Simulation summary

LiMnCl$_{3}$ [R$\bar{3}$, no. 148]; PBEsol (remark: doubtful); m$_{h}$* (harmonic average over directions): 2.422 m_e
CaScO(BO$_{3}$) [Pnma, no. 62], holes in the valence band; HSE06+SOC; S (300 K, doping 1e+18 cm⁻³): 630 uV/K; S (300 K, doping 1e+19 cm⁻³): 432 uV/K; S (300 K, doping 1e+20 cm⁻³): 243 uV/K; S (300 K, doping 1e+21 cm⁻³): 87 uV/K
Gd2SiO5 [P21/c]; r2SCAN; elastic modulus c$_{11}$: 217 GPa; elastic modulus c$_{12}$: 104 GPa; elastic modulus c$_{13}$: 107 GPa; elastic modulus c$_{22}$: 147 GPa; elastic modulus c$_{23}$: 125 GPa; elastic modulus c$_{33}$: 241 GPa
CdZn$_{3}$Sn$_{4}$N$_{8}$ [P$\bar{4}$, no. 81]; r2SCAN+rVV10; formation enthalpy: -0.08 eV atom⁻¹